DFT results

| Crystal | Symmetry | Functional | Result |
|---|---|---|---|
| C3GaTi2Zr2 | P63/mmc | DFT (r2SCAN) | principal EFG component Vzz at the Zr site -0.30 ×10²¹ V/m²; zirconium electric field gradient (EFG) asymmetry parameter 0.00; magnitude of e²qQ/h at the Zr site 1.28 MHz; highest pure quadrupole resonance frequency of zirconium 0.385 MHz; principal EFG component Vzz at the Ti site 1.83 ×10²¹ V/m²; titanium electric field gradient (EFG) asymmetry parameter 0.00 |
| AlGe3Ru4 | P4/mmm | DFT (r2SCAN) | principal EFG component Vzz at the Al site 0.52 ×10²¹ V/m²; aluminum electric field gradient (EFG) asymmetry parameter 0.00; magnitude of e²qQ/h at the Al site 1.85 MHz; highest pure quadrupole resonance frequency of aluminum 0.554 MHz |
| U3Cu3Sn4 | I-43d | DFT (r2SCAN) | principal EFG component Vzz at the Cu site -0.69 ×10²¹ V/m²; copper electric field gradient (EFG) asymmetry parameter 0.52; magnitude of e²qQ/h at the Cu site 3.65 MHz; highest pure quadrupole resonance frequency of copper 1.91 MHz; principal EFG component Vzz at the Sn site 2.94 ×10²¹ V/m²; tin electric field gradient (EFG) asymmetry parameter 0.59 |
| CaGe2N4Sr | I-4 | DFT (r2SCAN) | principal EFG component Vzz at the Sr site 8.09 ×10²¹ V/m²; strontium electric field gradient (EFG) asymmetry parameter 0.00; magnitude of e²qQ/h at the Sr site 59.7 MHz; highest pure quadrupole resonance frequency of strontium 9.94 MHz; principal EFG component Vzz at the Ca site 5.56 ×10²¹ V/m²; calcium electric field gradient (EFG) asymmetry parameter 0.00 |